Computed values

According to optB86b-vdW, Al₂Te₂S (Pmmn, orthorhombic) has a volume of the unit cell (10 atoms) of 289.5 Å³ and a volume per atom of 28.95 Å³.

At the DFT-r2SCAN level, LiZn₂AlTe₄ (I4̄, tetragonal) shows a volume of the unit cell of 465.3 Å³ and a number of formula units Z of 2.

According to PET-OMAD-S (machine-learned potential), In₃Bi₃SeS₇ (Cm, monoclinic) has a volume of the unit cell (28 atoms) of 748.9 Å³ and a volume per atom of 26.75 Å³.

According to AM05, RbOs₂O₆ (Fd3̄m, cubic) has a volume of the unit cell (72 atoms) of 1038 Å³ and a volume per atom of 14.42 Å³.

At the DFT-r2SCAN level, Ba₆ZrO₈ (Fm3̄m, cubic) shows a volume of the unit cell (Z = 4) of 1251 Å³.

At the SevenNet-l3i5 (machine-learned potential) level, Y₃Ag₂In (P4/mmm, tetragonal) shows a volume of the unit cell (6 atoms) of 151.6 Å³.

According to PET-MAD-S 1.6 (machine-learned potential), Sn₂GeSi₅C₄ (Pm, monoclinic) has a volume of the unit cell of 180.0 Å³ and a number of formula units Z of 1.

According to SevenNet-l3i5 (machine-learned potential), SrScCuTe3 (Cmcm) has a volume of the unit cell of 680.4 Å³ and a number of atoms in the cell of 24.

At the MACE-MPA-0 (machine-learned potential) level, CaSnTi₂O₆ (P4/mmm, tetragonal) shows a volume of the unit cell of 119.9 Å³, a number of atoms in the cell of 10 and a volume per atom of 11.99 Å³.

At the DFT-PBEsol level, Ba2SrCa (Cmmm) shows a volume of the unit cell of 410.9 Å³ and a number of formula units Z of 2.

According to rev-vdW-DF2, Zr6PdSi2 (P-62m) has a volume of the unit cell of 179.8 Å³, a number of atoms in the cell of 9 and a volume per atom of 19.98 Å³.

According to DFT-r2SCAN, Cs₂CrO₄ (cesium chromate) (Pnma, orthorhombic) has a volume of the unit cell of 596.7 Å³ and a number of atoms in the cell of 28.